Calculated properties

r²SCAN run on trigonal Y3GeSe2 (space group P-3m1, No. 164) finished: mean interband ε2 from 800 to 2500 nm = 4.2
r²SCAN run on rhombohedral YMgPd4Sn2 (space group R-3m, No. 166) finished: elastic constant (C11) = 189 GPa, elastic constant (C12) = 95.0 GPa, elastic constant (C13) = 89.8 GPa, elastic constant (C33) = 126 GPa, elastic constant (C44) = 33.5 GPa, elastic constant (C14) = -15.6 GPa
r²SCAN run on tetragonal Zr3Au2 (space group P4/mmm, No. 123) finished: resistivity times mean free path along worst axis = 26.2 ×10⁻¹⁶ Ω m², spin polarisation of current = -1 %
r2SCAN+U run on tetragonal Sr2NiRuO6 (space group I4/m, No. 87) finished: electrons per atom (filled shells, Ni 3d) = 8.1, band centre from the Fermi level (filled shells, Ni 3d) = -3.20 eV, electrons per atom (filled shells, Ru 4d) = 5.4, band centre from the Fermi level (filled shells, Ru 4d) = -4.92 eV, electrons per atom (filled shells, O 2p) = 5.0, band centre from the Fermi level (filled shells, O 2p) = -2.85 eV
r2SCAN+U+rVV10 shifted to the HSE06 gap run on triclinic K2Hg2NiBr8 (space group P-1, No. 2) finished: refractive index at 589 nm (at 13° from c) = 1.94, refractive index at 589 nm (at 54° from b) = 1.97, refractive index at 589 nm (at 40° from a) = 2.27
r²SCAN run on rhombohedral Ti3Al4C6 (space group R-3m, No. 166) finished: interband ε2 (3 eV) = 9.4, interband ε2 (5 eV) = 8.7
r²SCAN run on TiTa2Au (space group P4mm) finished: width of hyperbolic range = 0.00 eV, mean interband ε2 from 800 to 2500 nm = 45
r2SCAN+SOC run on orthorhombic Sr3In5 (space group Cmcm, No. 63), p-type carriers (remark: The undoped crystal's own electrons and holes change the coefficient by 10 μV/K or more up to 10²¹ per cm³ at 300 K, up to 10²¹ at 600 K and up to 10²¹ at 900 K, and the second set's often at heavier doping and lower temperature too. Those values hang on the overlap, and on giving electrons and holes the same relaxation time. r2SCAN can close a real gap. HSE06 gives these bands no gap) finished: Seebeck coefficient at 300 K (doping 1e+18 per cm³) = 6 μV/K, Seebeck coefficient at 300 K (doping 1e+19 per cm³) = 5 μV/K, Seebeck coefficient at 300 K (doping 1e+20 per cm³) = 5 μV/K, Seebeck coefficient at 300 K (doping 1e+21 per cm³) = 3 μV/K
r²SCAN run on Sr3Pd4Ga4 (space group I-43m) finished: field gradient Vzz (Sr) = -13.5 ×10²¹ V/m², field gradient's asymmetry (Sr) = 0.00, quadrupole coupling size (Sr) = 99.2 MHz, highest NQR line (Sr) = 16.5 MHz, field gradient Vzz (Pd) = -1.43 ×10²¹ V/m², field gradient's asymmetry (Pd) = 0.00
r²SCAN run on monoclinic Na3Ce2NpN6 (space group C2/m, No. 12) finished: nearest neighbours (Np–N) = 2.12 Å, nearest neighbours (Ce–N) = 2.37 Å, nearest neighbours (Na–N) = 2.58 Å
r²SCAN run on hexagonal Mg2NiSi (space group P6_3/mmc, No. 194) finished: volume = 15.6 Å³/atom
r2SCAN+rVV10 run on C8H6FNO (space group P21) finished: bulk over shear modulus = 2.86, longitudinal sound speed = 3.63 km/s, transverse sound speed = 1.77 km/s, mean sound speed = 1.99 km/s, Debye temperature = 279 K, minimum lattice thermal conductivity = 0.88 W/(m K)
r2SCAN+rVV10 run on orthorhombic BPSe4 (space group I222, No. 23) finished: volume = 25.0 Å³/atom
r2SCAN shifted to the HSE06 gap run on monoclinic Am(IO3)3 (space group P2_1/c, No. 14) finished: refractive index at long wavelengths = 1.89, electronic permittivity = 3.57, refractive index at 589 nm = 1.92, birefringence at long wavelengths = 0.086, birefringence at 589 nm = 0.092, Abbe number = 39
r²SCAN run on monoclinic Na2MgZrSe4 (space group P2/m, No. 10) finished: electron mass (along b) = 0.25 m_e, electron mass (along [101]) = 0.95 m_e, electron mass (at 3° from [10−1]) = 11 m_e
HSE06+SOC run on α-bismuth triborate, n-type conduction finished: Seebeck coefficient at 600 K (doping 1e+18 per cm³) = -648 μV/K, Seebeck coefficient at 600 K (doping 1e+19 per cm³) = -451 μV/K, Seebeck coefficient at 600 K (doping 1e+20 per cm³) = -259 μV/K, Seebeck coefficient at 600 K (doping 1e+21 per cm³) = -110 μV/K
r2SCAN+U run on monoclinic WO2F (space group Pc, No. 7) finished: electrons per atom (filled shells, W 5d) = 3.2, band centre from the valence band top (filled shells, W 5d) = -5.46 eV, electrons per atom (filled shells, O 2p) = 4.8, band centre from the valence band top (filled shells, O 2p) = -5.06 eV, electrons per atom (filled shells, F 2p) = 5.6, band centre from the valence band top (filled shells, F 2p) = -6.39 eV
r2SCAN shifted to the HSE06 gap+SOC run on RbBiBe2F8 (space group R32) finished: refractive index at 589 nm (across c) = 1.52, refractive index at 589 nm (along c) = 1.53
PET-OMat-S (machine-learned potential) run on orthorhombic LaInS3 (space group Pnma, No. 62) finished: volume = 23.9 Å³/atom
HSE06+SOC run on Sn3TeS8 (space group R-3m), electrons finished: Seebeck coefficient at 600 K (doping 1e+18 per cm³) = -536 μV/K, Seebeck coefficient at 600 K (doping 1e+19 per cm³) = -340 μV/K, Seebeck coefficient at 600 K (doping 1e+20 per cm³) = -157 μV/K, Seebeck coefficient at 600 K (doping 1e+21 per cm³) = -50 μV/K
r2SCAN+U run on monoclinic MnTi(PO4)2 (space group P2_1/m, No. 11) finished: electron density of states mass = 16 m_e, effective density of conduction states at 300 K = 1.6e+21 per cm³, distance to the next conduction band of its spin = 0.00 eV, hole density of states mass = 17 m_e, effective density of valence states at 300 K = 1.7e+21 per cm³, distance to the next valence band of its spin = 0.07 eV
r²SCAN run on orthorhombic Mn3Al (space group Immm, No. 71), no spin finished: calculated band gap = 0.00 eV
r2SCAN+U run on trirutile cobalt antimonate finished: elastic constant (C11) = 255 GPa, elastic constant (C12) = 166 GPa, elastic constant (C13) = 139 GPa, elastic constant (C33) = 420 GPa, elastic constant (C44) = 95.8 GPa, elastic constant (C66) = 194 GPa
r2SCAN+rVV10 with HSE06 band edges run on rhombohedral Ga4AlSb5 (space group R3m, No. 160), Al vacancy (V(Al)), in the growth that favours it most finished: formation energy with Fermi level in mid gap = 1.81 eV